Crystal  Space group  System  Method  Result
hexagonal SnS₂  P6₃/mmc, no. 194  -  r2SCAN+rVV10  electron mass m* in the basal (ab) plane 0.37 m₀; electron effective mass m_e* along the c direction 1.1 m₀
monoclinic Pd₅TeSe₁₂  C2/m, no. 12  -  r2SCAN+rVV10  V/N 21.7 A^3/atom
monoclinic MnTaO₄  P2/c, no. 13  -  r2SCAN+U  average Bader volume of Mn 7.9 Å3; average Bader volume of Ta 9.1 Å3; average Bader volume of O 12.2 Å3
rhombohedral Ba₃ZnPtO₆  R3̄c, no. 167  electron self-trapping  r²SCAN  E_ST 1.22 eV; energy level below the conduction band minimum 2.57 eV; distortion energy E_dist 1.35 eV